Compound; Symmetry; Method; Nearest neighbours (Cu–Zn) [Å]
Cu-Zn compound Cu6Zn5; Immm, orthorhombic; r²SCAN; 2.44